First-principles data

Q: What does DFT (r2SCAN) give for Nd3Ni6Ga2 (Im-3m)?
A: The Ga quadrupolar coupling magnitude is 13.6 MHz and the highest Ga NQR frequency is 6.82 MHz.

Q: What does DFT (r2SCAN) give for tetragonal AlBP2 (P-4m2)?
A: The cell parameter a is 3.487 Å, the unit-cell parameter c is 5.211 Å, the volumetric mass density is 2.615 g/cm3, the mean NN distance is 2.120 Å, the distance from aluminum to the closest atom in its first coordination shell is 2.310 Å and the maximum first-shell Al–neighbour separation r_max is 2.310 Å.